DFT results

Compound, Space group, Theory, Constant-pressure heat capacity at 300 K [J/(mol K)], Specific heat (300 K) [J/g·K], Electronic heat capacity [J/(mol K)]
YPtAs, P63/mmc, r²SCAN, 73.8, 0.205, 0.6